Computed values

CsFeGaF6 [C2, no. 5] by r²SCAN+U => E above hull 44 meV/atom, density ρ 3.81 g/cc